NiVF6 in P-1
functional: r2SCAN+U
magnitude of the V quadrupole coupling constant: 13.9 MHz
V NQR frequency ν_NQR (highest line): 2.97 MHz